compound  symmetry  functional  result
IrPt3Ge4 (iridium platinum germanide)  Pm  PET-OMat-S (machine-learned potential)  cell volume (8 atoms) 132.8 Å³
Cu4Bi4Hf2O8Se3S  Amm2  SevenNet-l3i5 (machine-learned potential)  cell volume 670.1 Å³; number of atoms in the cell 44; volume per atom 15.23 Å³
SrCaSc2Sb2O2  Pmm2  r2SCAN+rVV10  cell volume 193.5 Å³; number of formula units Z 1
ordered PbS0.2Se0.8  I4/m  GGA-PBEsol  cell volume 555.1 Å³; number of atoms in the cell 20
NbWCN  Pm  GGA-PBEsol  cell volume (Z = 2) 101.1 Å³
Ra2LuMoO6 (radium lutetium molybdenum oxide)  Fm-3m  GGA-PBEsol  cell volume (40 atoms) 582.0 Å³
Sr3AgN  Pm-3m  r2SCAN+rVV10  cell volume (5 atoms) 140.2 Å³
TaS2  Cm  r2SCAN+D3(BJ)  cell volume (12 atoms) 230.6 Å³; volume per atom 19.22 Å³
Ca2Sn3O8  C2/m  LDA  cell volume (26 atoms) 350.3 Å³
Mn2Fe6GeAs7  Pm  r²SCAN  cell volume 234.2 Å³; number of formula units Z 1
Ti-Cr-Rh compound Ti2CrRh  Fm-3m  r²SCAN  cell volume (16 atoms) 230.4 Å³
BaRuP (barium ruthenium phosphide)  P4/nmm  AM05  cell volume 152.3 Å³; number of atoms in the cell 6